Computed values

r2SCAN+U predicts that Cu1 O6 V2 in P-1 has a unit cell volume of 110.6 Å³, a number of formula units Z of 1 and a volume per atom of 12.29 Å³. PBEsol predicts that Al4 N5 Y1 in I4/m has a cell volume V (20 atoms) of 194.4 Å³. r2SCAN+rVV10 predicts that C6H4F8N2O6 in P-1 has a unit cell volume of 263.7 Å³ and a number of atoms in the cell of 26. rev-vdW-DF2 gives SbSeBr in P3m1 a volume of the conventional unit cell (Z = 1) of 89.47 Å³. r²SCAN predicts that As2 Cs3 La1 O8 in P-3m1 has a cell volume V of 282.8 Å³, a number of formula units Z of 1 and a volume per atom of 20.20 Å³. r2SCAN+rVV10 gives GdAgHg4Cd6Te6Se6 in P1 a conventional cell volume (Z = 1) of 759.8 Å³. MS2 predicts that rock-salt RbCl in Fm-3m has a unit cell volume (Z = 4) of 288.1 Å³. PET-MAD-S 1.6 (machine-learned potential) gives Al4 Cd1 O8 Zn1 in R3m a cell volume (hexagonal axes, 42 atoms) of 423.2 Å³. rev-vdW-DF2 gives TiCrCl6 in R3 a volume of the unit cell (hexagonal axes) of 550.3 Å³, a number of formula units Z of 3 and a volume per atom of 22.93 Å³. PBEsol gives ordered Cs0.5Li0.5I in Immm a unit-cell volume (16 atoms) of 654.0 Å³. GFN1-xTB (tight binding) predicts that As2 Ga4 N1 P1 in P-42m has a unit cell volume of 164.2 Å³, a number of atoms in the cell of 8 and a volume per atom of 20.53 Å³. MACE-MPA-0 (machine-learned potential) gives FePdNi4 in C2/m a cell volume V (Z = 2) of 143.1 Å³. r²SCAN gives Ir2 Li5 Sn1 in Pn-3m a unit cell volume (Z = 2) of 230.7 Å³. r²SCAN predicts that ScMg3Au2 in Pmc21 has a volume of the conventional unit cell (12 atoms) of 237.4 Å³. PBE gives Hf1 W1 in P4/mmm a unit cell volume (Z = 1) of 37.30 Å³ and a volume per atom of 18.65 Å³. HSE03 gives Ni1 Pt1 Ru2 in Cmmm a cell volume of 105.4 Å³, a number of atoms in the cell of 8 and a volume per atom of 13.18 Å³.